crystal  symmetry  case  method  migration barrier for interstitial Cu along the easiest path [eV]
Al2Nb6O11  P-3m1  ion: Cu, by: interstitial, directions: 1  r2SCAN (on a learned potential's structures, which DFT didn't relax again where its forces were small, with any size correction from that potential's own relaxations)  3.14